DFT results

Task: estimate the MACE-MPA-0 (machine-learned potential) result for tetragonal Ac2O4Zn (I4/mmm).
Answer: unit cell volume 211.7 Å³ and number of formula units Z 2

Q: What does SevenNet-0 (machine-learned potential) give for rhombohedral HfO6SiZn2 (R3)?
A: The unit cell volume (hexagonal axes) is 307.6 Å³ and the number of formula units Z is 3.

Task: estimate the LDA result for hexagonal tungsten triselenide (P6/mmm).
Answer: unit cell volume 381.2 Å³, number of atoms in the cell 12 and volume per atom 31.76 Å³

Q: What does r2SCAN give for ZnBeTe2 (I-42d)?
A: The unit cell volume (Z = 4) is 407.8 Å³ and the volume per atom is 25.49 Å³.